Computed values

| compound | space group | case | theory | remark | result | measured |
|---|---|---|---|---|---|---|
| Zn2SnGeN4 | Pmn2_1 | - | DFT-r2SCAN | - | barrier height for polarisation switching, upper bound 249 meV/atom; upper bound on the polar well depth 249 meV/atom; nonpolar reference energy per atom above the polar state 249 meV/atom | - |
| Sc4Ir2Al | R-3m | - | DFT-r2SCAN | - | formation energy -0.83 eV/atom | - |
| AuAsSe | Cm | at 600 K | r2SCAN+rVV10 | - | phonon frequency below which 50% of the heat is carried for a grain size of 100 nm 50 cm^-1; phonon frequency below which 90% of the heat is carried for a grain size of 100 nm 81 cm^-1 | - |
| Hf5Al | Cmmm | - | DFT-PBEsol | - | average volume per atom 20.4 A^3/atom | - |
| Mn4Fe5Si3 | Imm2 | - | HISS | - | DOS within ~0.4 eV of E_F 0.286 states/eV per atom; degree of spin polarisation around E_F -26.84 %; maximum local spin moment 4.094 μB | - |
| beta-CuI | P-3m1 | conduction electrons | r2SCAN + SOC | - | maximum S²σ/τ at 300 K 4.0 ×10¹⁰ W/(m K² s); maximum S²σ/τ at 600 K 19 ×10¹⁰ W/(m K² s); maximum S²σ/τ at 900 K 41 ×10¹⁰ W/(m K² s) | - |
| HfS | P6_3/mmc | - | DFT-r2SCAN | - | electronic density of states N(E_F) with SO coupling 0.30 per eV per atom; cohesive energy with SOC 6.02 eV/atom | - |
| VTe2 | P-3m1 | +3.6% [1-100]/[0001] shear strain | PBEsol+DMFT | - | max. long-lived d moment (PM state) 1.238 μB; largest instantaneous d-electron local moment 2.212 μB; mass enhancement m*/m 2.237 | - |
| Ni2P | P-62m | - | DFT-PBEsol | - | formation energy -0.56 eV/atom | formation enthalpy = -44 kcal/mol, or -0.636 eV/atom (298 K) |
| AsTeSe | Pm | - | optB86b-vdW | - | crystallographic density D_x 5.30 g/cm^3; total density of states (TDOS) at E_F 0.093 per eV per atom | - |
| Mo(110)/Hf-terminated orthorhombic perovskite-type SrHfO3(101) stack | - | - | r2SCAN+rVV10 with HSE06 band edges | - | electron barrier height 1.99 eV | - |
| Ti2CuZn | P4/mmm | - | DFT-r2SCAN | - | saturation magnetization 0.37 T; spin polarization of the density of states at the Fermi level 0.0 % | - |
| Tm(OH)2Cl | Pnma | - | r2SCAN+rVV10 | 4f levels left out | calculated E_g (1L) 4.99 eV | - |
| AlSbI6 | C2/m | - | r2SCAN+rVV10 | - | EFG tensor eigenvalue V_zz for Al -1.58 ×10²¹ V/m²; asymmetry parameter of the electric field gradient at Al 0.11; modulus of the aluminum nuclear quadrupole coupling e²Qq/h 5.61 MHz; max. NQR freq. (Al) 1.68 MHz; EFG tensor eigenvalue V_zz for Sb 21.0 ×10²¹ V/m²; asymmetry parameter of the electric field gradient at Sb 0.68 | - |
| TlReF6 | R-3m | - | r2SCAN shifted to the HSE06 gap | - | calculated absorption onset relative to the band gap 0.16 eV; photon energy at which the direct absorption coefficient reaches 10 μm⁻¹ 1.97 eV | - |
| AgC12N2H8Cl | C2 | - | r2SCAN+rVV10 | - | C46 -2.6 GPa | - |
| Sr2YTaO6 | I4/m | p-type transport | HSE06 + SOC | - | S at carrier concentration 1e+18 cm⁻³ and T = 300 K 821 uV/K; S at carrier concentration 1e+19 cm⁻³ and T = 300 K 622 uV/K; S at carrier concentration 1e+20 cm⁻³ and T = 300 K 424 uV/K; S at carrier concentration 1e+21 cm⁻³ and T = 300 K 228 uV/K | - |
| SrIrSi | Cmce | - | DFT-r2SCAN | - | Bader partial charge averaged over Sr sites 1.45 e; Bader partial charge averaged over Ir sites -2.42 e; Bader partial charge averaged over Si sites 0.98 e | - |
| CaAg3Al5 | Cmcm | - | DFT-r2SCAN | - | PDOS(E_F) of calcium 3d orbitals per eV per atom of Ca 0.27; PDOS(E_F) of silver 4d orbitals per eV per atom of Ag 0.043; PDOS(E_F) of aluminum 3p orbitals per eV per atom of Al 0.26 | - |
| HfCrSi | P-62m | - | DFT-r2SCAN | - | unscreened free-carrier plasma energy ħω_p 2.93 eV; minimum unscreened plasma energy over polarizations 1.53 eV; lowest volume plasmon energy E_p 18.93 eV; α_s (opaque sample) 46 %; visible light transmission (VLT) through a 10 nm film 22 %; hyperbolic spectral bandwidth Δ(ħω) 0.00 eV | - |
| Ca5CdPb3 | P6_3/mcm | - | DFT-r2SCAN | - | average interband ε₂ between 800 and 2500 nm 19 | - |
| HfNi5P2 | Immm | - | DFT-r2SCAN | - | C11 312 GPa; C12 128 GPa; C13 158 GPa; C22 411 GPa; C23 143 GPa; C33 321 GPa | - |
| α-LiAlO2 | R-3m | - | DFT-r2SCAN | - | lattice constant a 2.795 Å; lattice constant c 14.13 Å; crystallographic density D_x 3.436 g/cm^3; mean distance to the closest neighbouring atom 1.954 Å; average bond length from Li to its 6 closest atoms 2.097 Å | a = 2.799, c = 14.18 Å (α), density = 3.41 g/cm³ (α) |
| Nb2RuPdSn2 | I-42d | (001) surface, ending in half a plane of RuPd over Nb2Sn2 | DFT-r2SCAN | - | work function Φ 3.91 eV | - |
| TaSe2 | P6_3mc | - | r2SCAN+rVV10 | - | interband ε_2 at 0.5 eV 11; interband ε_2 at 0.75 eV 13; interband ε_2 at 1 eV 16; interband ε_2 at 1.25 eV 15; interband ε_2 at 1.5 eV 9.8; interband ε_2 at 2 eV 3.8 | - |
| α-Ti2O3 | - | - | PBEsol+DMFT | - | max. long-lived d moment (PM state) 0.166 μB; largest instantaneous d-electron local moment 1.329 μB; mass enhancement m*/m 1.359 | - |
| BaCa3Se4 | Cmmm | on the lattice of BaCa3S4 | DFT-HSE06 | - | calculated E_g (direct) 2.569 eV; Hill shear modulus 37.48 GPa; E_VRH 96.37 GPa; isotropic Poisson ratio (VRH) 0.286; v_L (polycrystal) 5.184 km s⁻¹; shear sound speed (polycrystalline) 2.840 km s⁻¹ | - |
| La3Sb5O12 | I-43m | - | DFT-r2SCAN | - | B_0 58 GPa | - |
| MnGaPa2O8 | C2/m | - | DFT-r2SCAN | - | m*_DOS (electrons) 3.3 m₀; effective DOS N_c (T = 300 K) 1.5e+20 cm^-3; energy difference from the first conduction band to the next with the same spin 0.82 eV; effective hole mass 3.3 m₀; effective hole mass for density of states calculations 9.8 m₀; N_V (300 K) 7.7e+20 cm^-3 | - |
| ZrPt | Pnma | - | DFT-r2SCAN | - | average interband ε₂ between 800 and 2500 nm 30 | - |
| Ba3CaY3Te8 | R-3m | - | r2SCAN+rVV10 | - | density of electronic states at ε_F 0.23 per eV per atom | - |
| Ba2Mg2MnF10 | C2/m | - | r2SCAN+U | - | conduction-band effective mass at 2° from the normal to the (001) plane 0.56 m₀; m_e*[010] 0.57 m₀; effective mass m_n* for electrons 2° away from the a axis 0.60 m₀ | - |